Calculated properties

formula & space group & theory & result \\
\hline
monazite SmPO4 & - & PBEsol & unit cell volume (24 atoms) 282.2 Å³ \\
NaMnCl3 & R-3 & PBE & unit cell volume (hexagonal axes, Z = 6) 719.4 Å³; volume per atom 23.98 Å³ \\
YGa3O6 & R3 & PBEsol & unit cell volume (hexagonal axes) 320.4 Å³; number of atoms in the cell 30 \\
Ba3BiP & P21/c & r²SCAN+rVV10 & unit cell volume 806.4 Å³; number of atoms in the cell 20 \\
TiWCo4Ru2Al4 & Pmm2 & PET-OMat-S (machine-learned potential) & unit cell volume (12 atoms) 154.8 Å³; volume per atom 12.90 Å³ \\
Ga2AlSbAs2 & P3m1 & PET-OMat-S+D3(BJ) (machine-learned potential) & unit cell volume (Z = 1) 150.0 Å³ \\
Ti5Mo & Cmmm & BEEF-vdW & unit cell volume 202.9 Å³; number of formula units Z 2; volume per atom 16.91 Å³ \\
Rb3KBa2Cu2 & P3m1 & r2SCAN & unit cell volume 466.9 Å³; number of formula units Z 1; volume per atom 58.36 Å³ \\
Bi2Ge2O7 & C2/m & MACE-MPA-0 (machine-learned potential) & unit cell volume (22 atoms) 340.4 Å³; volume per atom 15.47 Å³ \\
Rb2TlNpF8 & I-4m2 & r²SCAN+U & unit cell volume (24 atoms) 457.0 Å³ \\
wurtzite AlN & P63mc & AM05 & unit cell volume 41.80 Å³; number of formula units Z 2 \\
Fe3ZnN & R-3m & r2SCAN & unit cell volume (hexagonal axes) 166.8 Å³; number of formula units Z 3 \\